Calculated properties

Compound & Symmetry & Functional & Perceptual lightness L* & Redness (a*) & b* & CIELAB chroma C* \\
\hline
YMg$_{4}$Pt$_{2}$ & P4$_{2}$/mnm & DFT (r2SCAN) & 84 & -6 & 4 & 7 \\
Ba$_{2}$MgZnBi$_{4}$ & I$\bar{4}$m2 & r2SCAN+rVV10 & 66 & -1 & -11 & 11 \\
CuAuGe & P4/nmm & DFT (r2SCAN) & 88 & -2 & 0.00 & 2 \\
Ba4InI2Br & P2/m & r2SCAN+rVV10 & 56 & 0.00 & 10 & 10 \\
Mg$_{3}$Au$_{2}$Zn$_{4}$ & C2/m & DFT (r2SCAN) & 88 & 0.00 & 2 & 2 \\
SrPt$_{3}$Bi$_{3}$ & P6$_{3}$/m & r2SCAN+rVV10 & 76 & -1 & 9 & 9 \\
ZrCuAu2Zn2 & P-3m1 & DFT (r2SCAN) & 77 & 1 & 3 & 3 \\
RhCu$_{8}$Zn$_{6}$ & R$\bar{3}$ & DFT (r2SCAN) & 85 & -1 & 10 & 10 \\
HfMn$_{4}$Ga & F$\bar{4}$3m & DFT (r2SCAN) & 82 & 0.00 & 7 & 7 \\
La$_{2}$Cu$_{4}$ZnGa$_{3}$ & P$\bar{4}$m2 & DFT (r2SCAN) & 79 & 4 & 5 & 6 \\
NbAu & Cmme & DFT (r2SCAN) & 80 & 2 & -1 & 3 \\
Zr$_{2}$CoAl$_{3}$ & R$\bar{3}$m & DFT (r2SCAN) & 76 & 1 & 2 & 2 \\